{"formula": "C13H20O6S", "sg": "P-1", "xc": "r²SCAN+rVV10", "mean Bader basin volume (C) [Å³]": 7.2, "mean Bader basin volume (H) [Å³]": 5.7, "mean Bader basin volume (O) [Å³]": 16.2, "mean Bader basin volume (S) [Å³]": 6.8}
{"formula": "CoIn8Sc2", "sg": "P4/mmm", "xc": "DFT (r2SCAN)", "mean Bader basin volume (Sc) [Å³]": 13.1, "mean Bader basin volume (Co) [Å³]": 15.4, "mean Bader basin volume (In) [Å³]": 24.4}
{"formula": "I7PoSc3", "sg": "P3m1", "xc": "r²SCAN+rVV10", "mean Bader basin volume (Sc) [Å³]": 11.6, "mean Bader basin volume (Po) [Å³]": 46.4, "mean Bader basin volume (I) [Å³]": 45.8}
{"formula": "Co2Y2Zr", "sg": "P4/mbm", "xc": "DFT (r2SCAN)", "mean Bader basin volume (Y) [Å³]": 17.0, "mean Bader basin volume (Zr) [Å³]": 22.8, "mean Bader basin volume (Co) [Å³]": 23.1}